| formula | space group | case | method | remark | result |
|---|---|---|---|---|---|
| In₄TaMoS₄ | P-6m2 | - | rev-vdW-DF2 | - | average volume per atom 21.9 Å^3/atom |
| RbMn₂I₅ | C2 | - | DFT-r2SCAN | - | mass per unit volume 3.92 g/cm^3; energy relative to competing phases 32 meV/atom; E_coh 2.72 eV per atom |
| K₂Mg(CO₃)₂ | R-3m | - | DFT-HSE06 | - | calculated min. direct gap 6.18 eV |
| Cr₂PAs | Pmn2₁ | (100) surface plane, 9.3 Å thick film | DFT-PBEsol | doubtful | mean density of states in a window of roughly ±0.2 eV centred on EF 0.975 states/eV per atom |